DFT results

Within PET-MAD-S 1.6 (machine-learned potential), HfZrN2 (Pmmn) is found to have a conventional cell volume of 94.29 Å³, a number of formula units Z of 2 and a volume per atom of 11.79 Å³. NiV₂O₆ (C2/c) was studied in PET-OMat-S (machine-learned potential), where its cell volume V (36 atoms) equals 498.5 Å³. Within HSE06, V5InC2 (Immm) is found to have a conventional cell volume (16 atoms) of 188.9 Å³. Within BEEF-vdW, TaV3O10 (P1) is found to have a unit cell volume of 158.7 Å³ and a number of formula units Z of 1. TiNbN₂ (P-6m2) was studied in MACE-MPA-0 (machine-learned potential), where its cell volume (Z = 1) equals 40.64 Å³. CoNi₂InSb (P3m1) was studied in r2SCAN+rVV10, where its cell volume V equals 75.48 Å³, its number of formula units Z equals 1 and its volume per atom equals 15.10 Å³. Within r2SCAN, Pd4Au (C2/m) is found to have a cell volume of 154.4 Å³, a number of atoms in the cell of 10 and a volume per atom of 15.44 Å³. TaGe (F-43m) was studied in LDA, where its conventional cell volume equals 187.3 Å³ and its number of formula units Z equals 4.